Computed values

At the the study of a defect in HSE06 (with r²SCAN+rVV10's lattice and size correction) level, a tellurium vacancy defect in Cs2Te in Pnma, orthorhombic shows a HSE06-calculated depth of the deepest anion vacancy defect level, measured from the nearer of the VBM and CBM of 1.25 eV and a depth of the defect donor level from the conduction band edge (HSE06 hybrid functional) of 0.36 eV.

At the r²SCAN+U level, Mn2ZrWO8 in Cmmm, orthorhombic shows an electron density-of-states effective mass of 2.9 m_e, an effective density of states for electrons at T = 300 K of 1.3e+20 cm^-3, an energy distance to the next-lowest conduction band with the same spin orientation of 0.63 eV, a mh* of 1.5 m_e, a m*_DOS,h of 2.2 m_e and an effective density of states in the valence band at 300 K of 8.2e+19 cm^-3.

According to r2SCAN, NiCoS4 in P21/c, monoclinic has a modulus of rigidity (G) of 70 GPa and a Young's modulus of elasticity of 171 GPa.

At the HSE06 with spin–orbit coupling level, electrons in AgHg2InS4 in I-42m, tetragonal shows a peak relaxation-time-normalized power factor at 300 K of 1.3 ×10¹⁰ W/(m K² s), a peak relaxation-time-normalized power factor at 600 K of 3.5 ×10¹⁰ W/(m K² s) and a peak relaxation-time-normalized power factor at 900 K of 6.4 ×10¹⁰ W/(m K² s).

At the r²SCAN with spin–orbit coupling level, holes in ZnBeSe2 in Cm shows an absolute Seebeck coefficient S(T = 300 K) at doping level N = 1e+18 cm⁻³ of 436 μV/K, an absolute Seebeck coefficient S(T = 300 K) at doping level N = 1e+19 cm⁻³ of 248 μV/K, an absolute Seebeck coefficient S(T = 300 K) at doping level N = 1e+20 cm⁻³ of 112 μV/K and an absolute Seebeck coefficient S(T = 300 K) at doping level N = 1e+21 cm⁻³ of 46 μV/K.

At the r2SCAN level, Pd4Cu3Sb2 in C2/m, monoclinic shows an average QTAIM charge of Pd of -0.34 e, an average QTAIM charge of Cu of 0.18 e and an average QTAIM charge of Sb of 0.40 e.

At the r²SCAN, corrected for spin-orbit coupling level, RbY(TeO3)2 in Pnma, orthorhombic shows a heat of formation of -2.03 eV/atom.

At the r2SCAN level, BaZn2Sn2O7 in I4/mmm, tetragonal shows an E above hull of 75 meV/atom, a cohesive energy of 4.58 eV/atom, a density of 6.87 g/cm^3 and a formation energy E_f calculated with spin–orbit coupling (SOC) of -1.960 eV/atom.

According to LAK, In5NP3As in R3m, rhombohedral (remark: doubtful: it includes the strain energy of another functional's geometry) has a heat of formation of -0.27 eV/atom.

According to PBEsol, W3GaC2 in P63/mmc, hexagonal (at a pressure of 12 GPa) has a density of states N(E) averaged over approximately EF ± 0.4 eV of 0.579 states/eV per atom.

At the HSE12s level, GaBAsSb in Pmm2, orthorhombic (at a pressure of 6 GPa) shows a calculated energy band gap of 0.00 eV.

At the HSE06+BSE level, AlCl3 in C2/c (at 2 GPa) shows a ground-state direct-exciton binding energy of 0.923 eV, an excitation energy of the lowest-lying bright excitonic state of 4.748 eV and a n at 589 nm including e–h interaction of 1.894. In the lab, AlCl3 (hexagonal) at ambient pressure shows a refractive index of 1.56 (at 589 nm).

According to r2SCAN, W2Ir2PtB5 in Imm2, orthorhombic has a Bader volume averaged over W sites of 12.1 Å^3, a Bader volume averaged over Ir sites of 16.2 Å^3, a Bader volume averaged over Pt sites of 17.0 Å^3 and a Bader volume averaged over B sites of 6.8 Å^3.

At the HSE06 level, Be3Hg2S3Te2 in I-4m2, tetragonal shows a volume of 21.7 Å^3/atom.

According to r²SCAN+rVV10 with HSE06 band edges, a film of trigonal Si3N4(10-10) on trigonal MgO2H2(0001) has a valence band offset Ev(Si3N4) − Ev(MgO2H2) of 3.01 eV and a conduction band offset Ec(Si3N4) − Ec(MgO2H2) of 2.61 eV.

According to r²SCAN+U, Hg2Ni2OF6 in Fd-3m, cubic (temperature: 300 K) has a median mean free path Λ of thermal energy carriers of 27 nm, a v_median of heat-carrying phonons of 1.8 km/s and a median relaxation time τ of the heat carriers of 15 ps.